Simulation summary

Na2Te4O9 (sodium tetratellurite) (P-1, No. 2) by r2SCAN meta-GGA → electron density of states mass 1.4 m_e, effective density of conduction states at 300 K 4.4e+19 per cm³, distance to the next conduction band 0.28 eV, hole mass 3.6 m_e, hole density of states mass 5.4 m_e, effective density of valence states at 300 K 3.1e+20 per cm³
CaZr4(PO4)6 (calcium zirconium phosphate) (R-3, No. 148), at 300 kelvin by r2SCAN meta-GGA → cubic forces at classical thermal displacements percent of harmonic 13
Zr6PdSb2 (P-62m, No. 189) by r2SCAN meta-GGA → electrons per atom (filled shells, Zr 4d) 3.1, band centre from the Fermi level (filled shells, Zr 4d) -1.70 eV, electrons per atom (filled shells, Pd 4d) 9.0, band centre from the Fermi level (filled shells, Pd 4d) -4.24 eV, electrons per atom (filled shells, Sb 5s) 1.5, band centre from the Fermi level (filled shells, Sb 5s) -10.23 eV
Pt2InZn (Pmmm, No. 47) by DFT-LDA (remark: doubtful) → mean Fermi velocity 8.909 10⁵ m/s
EuCd2As2 (P-3m1) by r2SCAN+rVV10 → plasma frequency 0.63 eV, rms Fermi velocity 3.24 ×10⁵ m/s, resistivity times mean free path 475 ×10⁻¹⁶ Ω m², lowest plasma frequency 0.27 eV, highest plasma frequency 0.75 eV, resistivity times mean free path along best axis 361 ×10⁻¹⁶ Ω m²
Sr4Sb2S (I4/mmm, No. 139) by HSE06 hybrid DFT → volume 36.9 Å³/atom
Ca2LaNbO6 (R3, No. 146) by r2SCAN meta-GGA → bulk over shear modulus 2.46, longitudinal sound speed 6.33 km/s, transverse sound speed 3.25 km/s, mean sound speed 3.64 km/s, Debye temperature 446 K, minimum lattice thermal conductivity 1.2 W/(m K)
wurtzite ZnO (P63mc), Ag on Zn's site next to Si on Zn's site by HSE06 hybrid DFT (remark: shallow levels aren't counted) → highest stable charge 2 e, lowest stable charge 1 e
Au4Ga (Cmmm) by r2SCAN meta-GGA → resistivity times mean free path along worst axis 11.3 ×10⁻¹⁶ Ω m²
HfOS (hafnium oxysulfide) (P213, No. 198), Va_O, optimal growth conditions for forming the defect by r2SCAN with HSE06 band edges (remark: further charges may be stable) → formation energy with Fermi level in mid gap 0.89 eV
Cs3LaAc2S6 (C2/m) by r2SCAN+rVV10 → electrons per atom (filled shells, Cs 5p) 6.0, band centre from the valence band top (filled shells, Cs 5p) -7.45 eV, electrons per atom (filled shells, La 5d) 1.7, electrons per atom (filled shells, La 4f) 0.2, band centre from the valence band top (filled shells, La 4f) -0.42 eV, electrons per atom (filled shells, Ac 6d) 1.7
Nb4SnTe (P4mm, No. 99), (001) surface by r2SCAN+rVV10 → surface energy 0.43 J/m2
K4NiF6 (R-3c) by HSE06 hybrid DFT → sizes of the largest moments within atomic spheres (Ni) 1.76 μB
cubic CsPbCl3 (Pm-3m), electrons by HSE06 + SOC → highest power factor over relaxation time (300 K) 1.7 ×10¹⁰ W/(m K² s), highest power factor over relaxation time (600 K) 4.8 ×10¹⁰ W/(m K² s), highest power factor over relaxation time (900 K) 9.8 ×10¹⁰ W/(m K² s)
Cu4TeS3 (Pmn21) by r2SCAN meta-GGA → mean Bader basin volume (Cu) 13.4 Å³, mean Bader basin volume (Te) 30.6 Å³, mean Bader basin volume (S) 22.3 Å³
In2SiSeS2 (P-1, No. 2) by r2SCAN+rVV10 and r2SCAN → strongest infrared line 446 cm-1, strongest infrared line's intensity 622 km/mol, total infrared intensity 2231 km/mol, highest polar longitudinal frequency 546 cm-1
YCo3ZnB (P6/mmm) by r2SCAN meta-GGA → interband ε2 (3 eV) 11, interband ε2 (5 eV) 7.9
double perovskite NaSm2IrO6 by r2SCAN meta-GGA → sizes of spin moments without 4f moments (with spin-orbit coupling, Ir) 0.74 μB
Hf2Ni2AlSb (I-42d, No. 122) by r2SCAN meta-GGA (remark: signs depend on the cell's orientation) → piezoelectric stress coefficient (e14) -0.24 C/m², piezoelectric stress coefficient (e36) -0.21 C/m²
Sc5GaSi2 (I4/mcm, No. 140) by r2SCAN meta-GGA → field gradient Vzz (Ga) 0.84 ×10²¹ V/m², field gradient's asymmetry (Ga) 0.00, quadrupole coupling size (Ga) 3.47 MHz, highest NQR line (Ga) 1.74 MHz, field gradient Vzz (Si) 2.58 ×10²¹ V/m², field gradient's asymmetry (Si) 0.33
ordered CaAs0.5P0.5 (P-6m2, No. 187) by r2SCAN+rVV10 → calculated band gap 0.39 eV
cubic SrTe(100) grown on cubic PbTe(100) by r2SCAN+rVV10 → work of separation 0.737 J/m², shortest distance across 3.30 Å, interface dipole -0.776 eV
YBiFe2O6 (R3) by r2SCAN+U → formation energy -2.17 eV/atom
Ti2Si (I4/mcm) by r2SCAN meta-GGA → density of states within about 0.2 eV of the Fermi level 0.444 states/eV per atom
Ca5Ag4 (C2/m) by r2SCAN meta-GGA → mean Bader basin volume (Ca) 17.8 Å³, mean Bader basin volume (Ag) 42.3 Å³
RhPS4 (P-1, No. 2) by r2SCAN+rVV10 and r2SCAN → hole Frohlich coupling 0.487, hole polaron binding 19 meV, mean longitudinal polar phonon 39 meV
Sn4S6SeTe (Cm, No. 8) by PBEsol+D3(BJ) → calculated widest gap near the Fermi level 0.239 eV, calculated gap between filled and empty levels 0.239 eV
Pd2Cu3Ag2 (C2/m, No. 12) by r2SCAN meta-GGA → formation energy -0.04 eV/atom
PdSeS (S content 75%) (P42/m, No. 84), randomly substituted solid solution by r2SCAN meta-GGA → mixing energy 6.7 meV/atom, interaction parameter 0.071 eV per shared site, density 6.92 g/cm³, volume above Vegard's law 0.0 %
ordered Y2Te2.5Se0.5 (C2/m, No. 12) by HSE06 hybrid DFT → calculated least direct gap 0.32 eV, calculated band gap with spin-orbit coupling 0.00 eV
LiSH·H2O (C2/m, No. 12) by r2SCAN+rVV10 → shear modulus 9.0 GPa, Young's modulus 23.9 GPa, Poisson ratio 0.33, density 1.41 g/cm³, hydrostatic bulk modulus 21.8 GPa, universal anisotropy index 4.0
Ga5AlP4Bi2 (Pmm2, No. 25), same cell size and shape as Ga5AlP4Sb2 by HSE06 hybrid DFT → calculated band gap 0.44 eV